Calculated properties

r²SCAN gives BaMg2Sn2 in I4/mmm a states at the Fermi level of 0.21 per eV per atom.

r2SCAN+rVV10 gives VNi2Te3 (2L) (remark: this method failed a lab check: work of separation) a work of separation of 0.353 J/m².

SCAN+rVV10 predicts that Ti2TaCu6 in P6/mmm has a density of states within about 0.2 eV of the Fermi level of 0.437 states/eV per atom.

r²SCAN gives the (010) surface of Cd3S2Se in Fdd2 (film 18.8 angstroms in thickness) a surface electron affinity of 4.52 eV.

the bands' velocities (r2SCAN, with PBEsol's spin-orbit correction) gives L12 TaIr3 in Pm-3m (spin-orbit: if heavy) a plasma energy in r2SCAN, with any correction for spin-orbit coupling of 5.07 eV.

DD-RSH-CAM gives Sb on Ge's site in post-perovskite MgGeO3 in Cmcm (remark: further charges may be stable) a transition level above valence band (+1/-1) of 5.58 eV and a transition level below conduction band (+1/-1) of 0.66 eV.

r²SCAN gives Sr2Zr7O16 in R-3 a thermal pressure at 300 K (a) of 4.0 MPa/K, a thermal pressure at 300 K (b) of 4.0 MPa/K and a thermal pressure at 300 K (c) of 4.2 MPa/K.

r²SCAN gives Sc4MgC2S in P-6m2 a states at the Fermi level of 0.31 per eV per atom.